r²SCAN gives TaNbCN (P3m1) (on the lattice of TaMoCN) an average DOS within approximately ±0.2 eV of the Fermi level of 0.456 states/eV per atom and a mean Fermi speed of 4.449 10⁵ m/s.